Simulation summary

r²SCAN predicts that Ni3Ru3Ta2 (P-6m2, no. 187) (remark: the magnetic order is undecided) has a total spin moment of 0.91 μB/formula unit.
r²SCAN predicts that NY2Zn (Cmcm, no. 63) has a total spin moment of 0.00 μB/formula unit.
PBEsol predicts that FePt2Zn (P4/mmm, no. 123) has a total spin moment of 3.42 μB/formula unit.
r²SCAN+rVV10 gives As3CoMo2 (C2/m, no. 12) (remark: the magnetic order is undecided) a total spin moment of 1.09 μB/formula unit.
HSE06 gives CoPt4Ni (P4/mmm) a total spin moment of 4.44 μB/formula unit.
r²SCAN predicts that Ba2Li5N7Zr3 (R3m, no. 160) has a total spin moment of 0.00 μB/formula unit.
r²SCAN+rVV10 predicts that AlAs8In9Sb2 (P-4, no. 81) has a total spin moment of 0.00 μB/formula unit.
HSE06+D3 gives Al2CdPoTe3 (P1, no. 1) a total spin moment of 0.00 μB/formula unit.
optB86b-vdW gives rocksalt SnTe (Fm-3m, no. 225) a total spin moment of 0.00 μB/formula unit.
r²SCAN predicts that GeTi5 (Cmmm, no. 65) has a total spin moment of 0.00 μB/formula unit.
r²SCAN predicts that B4Ti3Zn (Pmmm, no. 47) has a total spin moment of 0.00 μB/formula unit.
r²SCAN+rVV10 predicts that La3MgO (Pm-3m, no. 221) has a total spin moment of 0.00 μB/formula unit.
HSE06 predicts that S4VZn2 (I-4, no. 82) (remark: another spin order may be lower) has a total spin moment of 1.00 μB/formula unit.
r²SCAN gives Co3Fe3Ge2 (Pn-3m, no. 224) a total spin moment of 11.09 μB/formula unit.
r²SCAN predicts that HgLi2O4Si (I-42m, no. 121) has a total spin moment of 0.00 μB/formula unit.
r²SCAN gives Ag2GeMgSe4 (I-4, no. 82) a total spin moment of 0.00 μB/formula unit.
PBE+U predicts that Li2NaO3V (P42/mnm, no. 136) has a total spin moment of 0.00 μB/formula unit.
BEEF-vdW gives Hf4MnFe3 (P4/mmm) a total spin moment of 0.26 μB/formula unit.
r²SCAN gives C2Ta2Tc (P4/nmm, no. 129) a total spin moment of 0.00 μB/formula unit.
r²SCAN+rVV10 predicts that BiMg3Sb (P3m1, no. 156) has a total spin moment of 0.00 μB/formula unit.
r²SCAN gives Sc2GaO4 (Pc) a total spin moment of 0.00 μB/formula unit.
PBEsol gives FeMnNi2 (Pmmm, no. 47) (remark: another spin order may be lower) a total spin moment of 7.33 μB/formula unit.
LDA gives GeMg2Rh (P63/mmc, no. 194) a total spin moment of 0.00 μB/formula unit.
r²SCAN+rVV10 predicts that SnBrCl (Pnma) has a total spin moment of 0.00 μB/formula unit.